First-principles data

Calculations on In2GaAlN4 (space group P3m1) with GFN1-xTB (tight binding) yield a volume of the unit cell of 119.4 Å³ and a number of formula units Z of 1.

Calculations on CoNiAg4 (space group P4/mmm, No. 123) with HSE06 (remark: doubtful) yield a volume of the unit cell of 96.85 Å³ and a number of formula units Z of 1.

Calculations on Al4Sb3As (space group P-43m, No. 215) with r2SCAN yield a volume of the unit cell of 221.7 Å³ and a number of formula units Z of 1.

With r2SCAN+rVV10, we obtain for LiHf4Te8 (space group C2/m, No. 12) a volume of the unit cell (Z = 2) of 755.0 Å³ and a volume per atom of 29.04 Å³.